First-principles data

| Compound | Space group | Functional | Result | expt. |
|---|---|---|---|---|
| CoNi3Si8 | C2/m | r2SCAN | modulus of rigidity (G) 88 GPa; E 228 GPa | - |
| Sr3Fe2GaO9 | P-3m1 | r2SCAN+U | modulus of rigidity (G) 93.5 GPa; E 233 GPa; ν 0.25; density 5.72 g/cc; B 153 GPa; elastic anisotropy (universal index) 0.07 | - |
| Mo2GeB | P63/mmc | r2SCAN | modulus of rigidity (G) 107 GPa; E 277 GPa; ν 0.29; density 8.44 g/cc; B 221 GPa; elastic anisotropy (universal index) 2.0 | - |
| Cd3ZnTe4 | P-43m | r2SCAN+rVV10 | modulus of rigidity (G) 15.6 GPa; E 42.0 GPa; ν 0.34; density 5.77 g/cc; B 44.8 GPa; elastic anisotropy (universal index) 0.86 | - |
| Zr2Pd3Cu | P4mm | r2SCAN | modulus of rigidity (G) 59.7 GPa; E 159 GPa; ν 0.33; density 9.34 g/cc; B 157 GPa; elastic anisotropy (universal index) 0.69 | - |
| CoRu4Si | P4/mmm | r2SCAN | modulus of rigidity (G) 142 GPa; E 365 GPa | - |
| CuNi2Co | R-3m, #166 | r2SCAN | modulus of rigidity (G) 89 GPa; E 233 GPa | - |
| barium orthothiophosphate (Ba3P2S8) | P-3m1, #164 | r2SCAN | modulus of rigidity (G) 19 GPa; E 49 GPa | - |
| VTiCa2O6 | P2_1/c, #14 | r2SCAN+U | modulus of rigidity (G) 107 GPa; E 271 GPa; ν 0.26; density 4.16 g/cc; B 190 GPa; elastic anisotropy (universal index) 0.07 | - |
| PuZn2 | Fd-3m | r2SCAN | modulus of rigidity (G) 41.0 GPa; E 103 GPa; ν 0.25; density 11 g/cc; B 69.8 GPa; elastic anisotropy (universal index) 0.12 | density 10.54 g/cm³ (Cu2Mg type, X-ray density) |
| zinc azide (Zn(N3)2) | C2, #5 | r2SCAN | modulus of rigidity (G) 7.8 GPa; E 20.7 GPa; ν 0.33; density 2.52 g/cc; B 20.2 GPa; elastic anisotropy (universal index) 4.2 | - |
| Pt3Ti | P6_3/mmc, #194 | r2SCAN | modulus of rigidity (G) 97 GPa; E 257 GPa | - |
| ordered In0.5Al0.5P | Pmn2_1, #31 | r2SCAN | modulus of rigidity (G) 42 GPa; E 107 GPa | - |
| NaGeS | P-3m1, #164 | r2SCAN+rVV10 | modulus of rigidity (G) 14 GPa; E 38 GPa | - |
| WScO4 | C2/m, #12 | r2SCAN | modulus of rigidity (G) 96 GPa; E 250 GPa | - |
| Fe6MnSi | Pm-3, #200 | r2SCAN | modulus of rigidity (G) 76 GPa; E 195 GPa | - |